{"compound": "perovskite YScO3", "method": "r2SCANh", "unit cell volume (20 atoms) [Å³]": 243.8, "volume per atom [Å³]": 12.19}
{"compound": "beta-MnO2", "method": "DFT-PBEsol", "unit-cell volume (6 atoms) [Å³]": 54.22}
{"compound": "Sc3Zn2Sn", "space_group": "P4/mmm", "method": "DFT-r2SCAN", "volume of the conventional unit cell [Å³]": 118.7, "number of formula units Z": 1}
{"compound": "CoFe2O4", "space_group": "Fd-3m", "method": "PET-OMat-S (machine-learned potential)", "volume of the unit cell (Z = 8) [Å³]": 626.5}
{"compound": "TiMo5NiPt", "space_group": "Pmm2", "method": "DFT-HSE06", "conventional cell volume [Å³]": 118.5, "number of formula units Z": 1, "volume per atom [Å³]": 14.82}
{"compound": "Sc2Pd2Sn", "space_group": "R-3m", "method": "DFT-PBEsol", "unit-cell volume (hexagonal axes, 15 atoms) [Å³]": 267.2, "volume per atom [Å³]": 17.81}
{"compound": "ScOs2C", "space_group": "Immm", "method": "rev-vdW-DF2", "unit-cell volume [Å³]": 114.9, "number of atoms in the cell": 8}
{"compound": "TbPO4", "space_group": "P21/c", "method": "DFT-r2SCAN", "volume of the unit cell (Z = 4) [Å³]": 273.8, "volume per atom [Å³]": 11.41}
{"compound": "TaZr2MoP4", "space_group": "Pmm2", "method": "DFT-HSE06", "unit cell volume [Å³]": 133.1, "number of atoms in the cell": 8, "volume per atom [Å³]": 16.64}
{"compound": "ordered Zr0.5Ti0.5As", "space_group": "P-3m1", "method": "r2SCAN+D3(BJ)", "volume of the unit cell (8 atoms) [Å³]": 149.2}
{"compound": "Ruddlesden–Popper Li2SrTa2O7", "space_group": "I4/mmm", "method": "DFT-r2SCAN", "unit cell volume (24 atoms) [Å³]": 283.6}
{"compound": "Pt3Se4", "space_group": "R-3m", "method": "r2SCAN+D4", "volume of the unit cell (hexagonal axes, Z = 3) [Å³]": 422.3, "volume per atom [Å³]": 20.11}
{"compound": "TiMoCo", "space_group": "Ima2", "method": "r2SCAN+rVV10", "unit cell volume (Z = 4) [Å³]": 166.4}
{"compound": "SnP2O6F2", "space_group": "P-3", "method": "HSE06+D3", "volume of the conventional unit cell [Å³]": 149.7, "number of atoms in the cell": 11, "volume per atom [Å³]": 13.61}
{"compound": "Cs3Sr2Br7", "space_group": "I4/mmm", "method": "r2SCAN+rVV10", "conventional cell volume [Å³]": 1025, "number of formula units Z": 2, "volume per atom [Å³]": 42.70}
{"compound": "Cd6Se3TeS2", "space_group": "Cm", "method": "PET-OMAD-S (machine-learned potential)", "unit-cell volume (Z = 2) [Å³]": 668.2}
{"compound": "TaZrWMo", "space_group": "F-43m", "method": "PET-OMAD-S (machine-learned potential)", "unit cell volume (Z = 4) [Å³]": 274.3, "volume per atom [Å³]": 17.15}
{"compound": "Li8Ag", "space_group": "I4/mmm", "method": "DFT-PBEsol", "unit cell volume [Å³]": 325.9, "number of atoms in the cell": 18}
{"compound": "YAgIn5", "space_group": "P4/mmm", "method": "DFT-PBEsol", "unit cell volume (Z = 1) [Å³]": 166.9}
{"compound": "InAl2NP2", "space_group": "P3m1", "method": "DFT-r2SCAN", "cell volume (6 atoms) [Å³]": 111.7, "volume per atom [Å³]": 18.62}
{"compound": "rhombohedral BiAlO3", "space_group": "R3c", "method": "DFT-HSE06", "unit cell volume (hexagonal axes, 30 atoms) [Å³]": 333.0, "volume per atom [Å³]": 11.10}
{"compound": "InGa2SnS6", "space_group": "C2/c", "method": "DFT-r2SCAN", "volume of the unit cell (Z = 4) [Å³]": 894.4}
{"compound": "NaGd2RuO6", "space_group": "P21/c", "method": "DFT-r2SCAN", "conventional cell volume [Å³]": 247.6, "number of formula units Z": 2, "volume per atom [Å³]": 12.38}
{"compound": "VRh2", "space_group": "Cmcm", "method": "r2SCAN+rVV10", "unit cell volume (12 atoms) [Å³]": 160.3}
{"compound": "MnPd2Sn", "space_group": "Fm-3m", "method": "DFT-PBEsol", "volume of the conventional unit cell (Z = 4) [Å³]": 252.8}
{"compound": "LuScNb2O8", "space_group": "Cm", "method": "MACE-MPA-0 (machine-learned potential)", "cell volume (Z = 2) [Å³]": 354.1}
{"compound": "ScFe2Ge2", "space_group": "Pbcm", "method": "DFT-r2SCAN", "cell volume V [Å³]": 289.8, "number of atoms in the cell": 20}
{"compound": "Ca6PtCd3", "space_group": "Immm", "method": "DFT-r2SCAN", "cell volume V (40 atoms) [Å³]": 1194}
{"compound": "Ta2CuPtPd12", "space_group": "I4/mmm", "method": "DFT-r2SCAN", "unit-cell volume (32 atoms) [Å³]": 477.6}
{"compound": "CaTe", "space_group": "R-3m", "method": "HSE06+D3(BJ)", "cell volume (hexagonal axes, 12 atoms) [Å³]": 475.6}
{"compound": "La2TaNb3Ru6", "space_group": "I4mm", "method": "DFT-PBEsol", "cell volume (24 atoms) [Å³]": 420.5}
{"compound": "CuAu-ordered Ga0.5Al0.5N", "method": "r2SCAN+D3(BJ)", "conventional cell volume (4 atoms) [Å³]": 43.25}